PBEsol predicts that NaIO3 in Pm-3m has a cell volume V of 69.65 Å³, a number of atoms in the cell of 5 and a volume per atom of 13.93 Å³.
PBE predicts that hcp Al has a cell volume V (2 atoms) of 33.18 Å³.
PBEsol predicts that TaMoNiAl in F-43m has a cell volume V (Z = 4) of 231.1 Å³.
HSE06 gives Rb2CuAuIBr5 in Fmm2 a cell volume V of 1394 Å³ and a number of formula units Z of 4.
r²SCAN predicts that Ba6Ga12O23(O2) in C2 has a cell volume V (86 atoms) of 1344 Å³.
rev-vdW-DF2 gives GeTe in P6_3mc a cell volume V of 136.8 Å³ and a number of formula units Z of 2.
r²SCAN+rVV10 predicts that Mo3VS8 in Imm2 has a cell volume V of 427.0 Å³ and a number of formula units Z of 2.
optB88-vdW gives MgO2 in Pa-3 a cell volume V (12 atoms) of 114.7 Å³.
r²SCAN+rVV10 gives ZrSnSe4 in Cmc2_1 a cell volume V (Z = 4) of 637.4 Å³.
PBE gives WCoSi in Cmcm a cell volume V of 294.0 Å³, a number of formula units Z of 8 and a volume per atom of 12.25 Å³.
LDA gives WMoIrAl in Pmmm a cell volume V of 57.95 Å³, a number of atoms in the cell of 4 and a volume per atom of 14.49 Å³.
PBE gives NiAs-type NiTe in P63/mmc a cell volume V (Z = 2) of 75.89 Å³ and a volume per atom of 18.97 Å³.
PBE0 predicts that β-NaFeO2-type ZnGeN2 has a cell volume V (16 atoms) of 181.8 Å³.
PBE predicts that AgCuCl2 in P3m1 has a cell volume V of 92.84 Å³ and a number of formula units Z of 1.
r²SCAN gives Mo4Co3 in P6/mmm a cell volume V of 91.77 Å³, a number of atoms in the cell of 7 and a volume per atom of 13.11 Å³.
PBEsol predicts that Co2NiSi6 in Cmcm has a cell volume V (36 atoms) of 453.4 Å³.